orthorhombic palladium platinum sulfide PdPtS2 in Pmna by r²SCAN => mean on site force constant (Pd) 199 N/m, mean on site force constant (Pt) 241 N/m, mean on site force constant (S) 237 N/m
rhombohedral aluminum chromium sulfide Al3CrS6 in R3 by r²SCAN => mean on site force constant (Al) 133 N/m, mean on site force constant (Cr) 209 N/m, mean on site force constant (S) 153 N/m
monoclinic KH3FPO4 in P21/c by r²SCAN => mean on site force constant (K) 37 N/m, mean on site force constant (H) 179 N/m, mean on site force constant (P) 1060 N/m, mean on site force constant (O) 405 N/m, mean on site force constant (F) 190 N/m
hexagonal intermetallic ZrMn6Sn6 in P6/mmm by r²SCAN => mean on site force constant (Zr) 87 N/m, mean on site force constant (Mn) 101 N/m, mean on site force constant (Sn) 106 N/m
η-Al2NiTi3N by r²SCAN => mean on site force constant (Ti) 190 N/m, mean on site force constant (Ni) 155 N/m, mean on site force constant (Al) 187 N/m, mean on site force constant (N) 209 N/m
rhombohedral intermetallic Li4SrBi2 in R-3m by r²SCAN => mean on site force constant (Li) 34 N/m, mean on site force constant (Sr) 50 N/m, mean on site force constant (Bi) 69 N/m
orthorhombic cesium magnesium hydride Cs4Mg3H10 in Cmce by r²SCAN => mean on site force constant (Cs) 33 N/m, mean on site force constant (Mg) 113 N/m, mean on site force constant (H) 43 N/m
Ca3Cu2O5 in Immm by r²SCAN => mean on site force constant (Ca) 126 N/m, mean on site force constant (Cu) 255 N/m, mean on site force constant (O) 151 N/m
monoclinic copper(II) niobate (CuNb2O6) in C2 by r²SCAN => mean on site force constant (Cu) 177 N/m, mean on site force constant (Nb) 441 N/m, mean on site force constant (O) 206 N/m
tetragonal PdFeOTe in P4/nmm by r²SCAN => mean on site force constant (Fe) 149 N/m, mean on site force constant (Pd) 95 N/m, mean on site force constant (O) 140 N/m, mean on site force constant (Te) 88 N/m
trigonal ordered Mg0.2Zn0.8Se in P3m1 by r²SCAN => mean on site force constant (Mg) 113 N/m, mean on site force constant (Zn) 95 N/m, mean on site force constant (Se) 130 N/m
cubic perovskite rubidium nickel trifluoride by r²SCAN+U => mean on site force constant (Rb) 66 N/m, mean on site force constant (Ni) 201 N/m, mean on site force constant (F) 92 N/m
cubic nickel cobalt chromium sulfide NiCoCr4S8 in F-43m by r²SCAN => mean on site force constant (Ni) 124 N/m, mean on site force constant (Co) 145 N/m, mean on site force constant (Cr) 188 N/m, mean on site force constant (S) 155 N/m
triclinic V2NiTe2O10 in P-1 by r²SCAN+U => mean on site force constant (Ni) 166 N/m, mean on site force constant (V) 559 N/m, mean on site force constant (Te) 395 N/m, mean on site force constant (O) 232 N/m
Fe3B2 in P4/mbm by r²SCAN => mean on site force constant (Fe) 222 N/m, mean on site force constant (B) 188 N/m
MoPt2-type VPt2 in Immm by r²SCAN => mean on site force constant (V) 139 N/m, mean on site force constant (Pt) 198 N/m
rhombohedral intermetallic YNi3 in R-3m by r²SCAN => mean on site force constant (Y) 118 N/m, mean on site force constant (Ni) 128 N/m
tetragonal intermetallic Hf2Zn in I4/mmm by r²SCAN => mean on site force constant (Hf) 149 N/m, mean on site force constant (Zn) 79 N/m
KVH2Cl8 in P-1 by r²SCAN+rVV10 => mean on site force constant (K) 22 N/m, mean on site force constant (V) 210 N/m, mean on site force constant (H) 135 N/m, mean on site force constant (Cl) 102 N/m
tetragonal barium silver telluride BaAg4Te3 in P4/mmm by r²SCAN+rVV10 => mean on site force constant (Ag) 34 N/m, mean on site force constant (Ba) 39 N/m, mean on site force constant (Te) 78 N/m
triclinic Ba3Te4O11 in P-1 by r²SCAN => mean on site force constant (Ba) 96 N/m, mean on site force constant (Te) 491 N/m, mean on site force constant (O) 188 N/m
SrNiP2O7 in P21/c by r²SCAN+U => mean on site force constant (Sr) 108 N/m, mean on site force constant (Ni) 195 N/m, mean on site force constant (P) 1022 N/m, mean on site force constant (O) 360 N/m
triclinic barium nickel diphosphate (BaNiP2O7) in P-1 by r²SCAN+U => mean on site force constant (Ba) 95 N/m, mean on site force constant (Ni) 200 N/m, mean on site force constant (P) 1016 N/m, mean on site force constant (O) 354 N/m
orthorhombic SnK4Te2Se2 in Pnma by r²SCAN+rVV10 => mean on site force constant (K) 26 N/m, mean on site force constant (Sn) 189 N/m, mean on site force constant (Te) 62 N/m, mean on site force constant (Se) 84 N/m